Q: What does r2SCAN give for BC$_{2}$Ta$_{4}$ [Cmcm, No. 63]?
A: The nearest neighbours (Ta–C) is 2.13 Å and the nearest neighbours (Ta–B) is 2.28 Å.

Task: estimate the r2SCAN+U result for SrCaVF$_{6}$ (strontium calcium vanadium fluoride) [P$\bar{3}$1c, No. 163].
Answer: nearest neighbours (V–F) 2.09 Å, nearest neighbours (Ca–F) 2.25 Å and nearest neighbours (Sr–F) 2.44 Å

Q: What does r2SCAN give for intermetallic LaY$_{5}$Rh$_{6}$ [Immm, No. 71]?
A: The nearest neighbours (Y–Rh) is 2.91 Å and the nearest neighbours (La–Rh) is 3.01 Å.

Q: What does r2SCAN+rVV10 give for YAlSe3 [Pm]?
A: The nearest neighbours (Al–Se) is 2.31 Å and the nearest neighbours (Y–Se) is 2.79 Å.

Task: estimate the r2SCAN result for Sr$_{2}$YNbO$_{6}$ (strontium yttrium niobium oxide) [C2/m, No. 12].
Answer: nearest neighbours (Nb–O) 2.00 Å, nearest neighbours (Y–O) 2.23 Å and nearest neighbours (Sr–O) 2.50 Å

Q: What does r2SCAN+rVV10 give for BaSnSb (barium tin antimonide) [P$\bar{6}$m2, No. 187]?
A: The nearest neighbours (Sn–Sb) is 2.97 Å and the nearest neighbours (Ba–Sb) is 3.79 Å.

Task: estimate the r2SCAN result for intermetallic LuNi$_{4}$Cd [F$\bar{4}$3m, No. 216].
Answer: nearest neighbours (Ni–Ni) 2.42 Å, nearest neighbours (Lu–Ni) 2.86 Å and nearest neighbours (Ni–Cd) 2.86 Å

Task: estimate the r2SCAN result for Zr6CoBi2 [P-62m].
Answer: nearest neighbours (Zr–Co) 2.61 Å and nearest neighbours (Zr–Bi) 3.04 Å

Q: What does r2SCAN+rVV10 give for intermetallic BaMn$_{2}$Bi$_{2}$ [I4/mmm, No. 139]?
A: The nearest neighbours (Mn–Bi) is 2.83 Å and the nearest neighbours (Ba–Bi) is 3.71 Å.

Q: What does r2SCAN give for intermetallic Y$_{13}$Co$_{2}$ [P$\bar{1}$, No. 2]?
A: The nearest neighbours (Y–Co) is 2.64 Å and the nearest neighbours (Y–Y) is 3.57 Å.

Q: What does r2SCAN give for MgTaRhIr [I-4m2]?
A: The nearest neighbours (Mg–Ir) is 2.72 Å, the nearest neighbours (Mg–Rh) is 2.72 Å and the nearest neighbours (Ta–Rh) is 2.72 Å.

Q: What does r2SCAN give for ZrRh4Zn2Al [P4/mmm]?
A: The nearest neighbours (Rh–Al) is 2.60 Å, the nearest neighbours (Rh–Zn) is 2.60 Å and the nearest neighbours (Zr–Rh) is 2.70 Å.

Task: estimate the r2SCAN+rVV10 result for BiCu$_{2}$Se$_{3}$ (bismuth copper selenide) [C2/m, No. 12].
Answer: nearest neighbours (Cu–Se) 2.41 Å and nearest neighbours (Bi–Se) 2.81 Å

Q: What does r2SCAN give for Na$_{4}$HgPu$_{3}$S$_{8}$ (sodium mercury plutonium sulfide) [R$\bar{3}$m, No. 166]?
A: The nearest neighbours (Pu–S) is 2.76 Å, the nearest neighbours (Hg–S) is 2.80 Å and the nearest neighbours (Na–S) is 2.91 Å.

Task: estimate the r2SCAN result for Ti$_{4}$P$_{3}$ (titanium phosphide) [I$\bar{4}$3d, No. 220].
Answer: nearest neighbours (Ti–P) 2.45 Å

Task: estimate the r2SCAN result for AmBiCl$_{2}$O$_{2}$ [P4mm, No. 99].
Answer: nearest neighbours (Bi–O) 2.29 Å, nearest neighbours (Am–O) 2.37 Å and nearest neighbours (Am–Cl) 3.01 Å

Task: estimate the r2SCAN result for K$_{2}$ZnCr$_{2}$O$_{8}$·2H$_{2}$O [C2/c, No. 15].
Answer: nearest neighbours (O–H) 0.98 Å, nearest neighbours (Cr–O) 1.63 Å, nearest neighbours (Zn–O) 2.05 Å and nearest neighbours (K–O) 2.70 Å

Q: What does r2SCAN give for EuMgCd [P-62m]?
A: The nearest neighbours (Mg–Cd) is 3.03 Å and the nearest neighbours (Eu–Cd) is 3.28 Å.

Q: What does r2SCAN+U give for Ba2FeRuO6 [Fm-3m]?
A: The nearest neighbours (Ru–O) is 1.97 Å, the nearest neighbours (Fe–O) is 2.04 Å and the nearest neighbours (Ba–O) is 2.84 Å.

Q: What does r2SCAN give for intermetallic FeNi$_{2}$Au [I4/mmm, No. 139]?
A: The nearest neighbours (Fe–Ni) is 2.59 Å and the nearest neighbours (Ni–Au) is 2.59 Å.

Q: What does r2SCAN give for Ti4GaSnC2 [P-6m2]?
A: The nearest neighbours (Ti–C) is 2.12 Å, the nearest neighbours (Ti–Ga) is 2.82 Å and the nearest neighbours (Ti–Sn) is 2.95 Å.

Q: What does r2SCAN give for Ge$_{2}$La$_{2}$OY$_{2}$ [I4/mmm, No. 139]?
A: The nearest neighbours (Y–O) is 2.28 Å, the nearest neighbours (La–O) is 2.95 Å and the nearest neighbours (Y–Ge) is 3.10 Å.

Task: estimate the r2SCAN result for Hf3ZrSn2C2 [P3m1].
Answer: nearest neighbours (Hf–C) 2.27 Å, nearest neighbours (Zr–C) 2.32 Å and nearest neighbours (Hf–Sn) 3.06 Å

Q: What does r2SCAN+U give for B$_{2}$Cs$_{2}$O$_{7}$Pu [C2/c, No. 15]?
A: The nearest neighbours (B–O) is 1.35 Å, the nearest neighbours (Pu–O) is 1.80 Å and the nearest neighbours (Cs–O) is 3.00 Å.